Calculated properties

Q: What does r2SCAN give for ZrAl3 on a Ga2AsP(001) substrate?
A: The interface energy per unit area is 0.88 J m⁻².

Task: estimate the PBEsol result for Zn6S5Te (Cm).
Answer: cell volume per atom 20.5 Å3/atom

Task: estimate the r2SCAN+D3(BJ) result for C16H28CuN2O2 (C2/c) (remark: doubtful: the cell isn't fully relaxed).
Answer: hole effective mass mh* harmonically averaged over directions 5.742 m_e and max. atomic spin moment ms 0.614 Bohr magnetons

Q: What does r2SCAN give for a (001)-oriented surface of MgAg5Al2 (Fmm2)?
A: The specific surface energy is 0.89 J m⁻².

Task: estimate the r2SCAN with HSE06 band edges result for Mg on Hf's site in MgHf2O5 (Cmcm) (remark: further charges may be stable).
Answer: (0/1−) charge transition level above the VBM 1.77 eV, (0/1−) charge transition level below the CBM 4.68 eV, (1−/2−) charge transition level above the VBM 1.87 eV and (1−/2−) charge transition level below the CBM 4.58 eV

Q: What does r2SCAN+rVV10 give for tetragonal SrCu2O2(100) deposited on HfO2(010) [Pbca]?
A: The work per unit area to separate the interface into two free surfaces is 1.65 J m⁻² and the shortest nearest-neighbour distance across the interface is 1.85 Å.

Task: estimate the r2SCAN with HSE06 band edges result for an aluminum-on-silicon substitution (Al_Si) in beta-NaFeO2-type magnesium silicon nitride (in the growth limit that most favours this defect) (remark: further charges may be stable).
Answer: E_form (EF at midgap) 0.13 eV

Task: estimate the r2SCAN + SOC result for electrons in TaRhSi (Pnma) (remark: The undoped crystal's own electrons and holes change the coefficient by 10 μV/K or more up to 10²¹ per cm³ at 300 K, up to 10²¹ at 600 K and up to 10²¹ at 900 K, and the second set's often at heavier doping and lower temperature too. Those values, of which some even have their sign reversed, hang on the overlap, and on giving electrons and holes the same relaxation time. HSE06 gives these bands no gap).
Answer: S (900 K, doping 1e+18 cm⁻³) 1 μV K⁻¹, S (900 K, doping 1e+19 cm⁻³) 1 μV K⁻¹, S (900 K, doping 1e+20 cm⁻³) 0 μV K⁻¹ and S (900 K, doping 1e+21 cm⁻³) -16 μV K⁻¹